MnCo8 (space group I4/mmm) | DFT-PBEsol | average current spin polarisation with electron–phonon scattering alone: 84 % | largest phonon-limited transport spin polarisation along any direction: 87 % | absolute value of the average spin polarisation of the phonon-limited current: 84 % | smallest principal value of the phonon-limited resistivity tensor at 300 K: 7.71 micro-ohm cm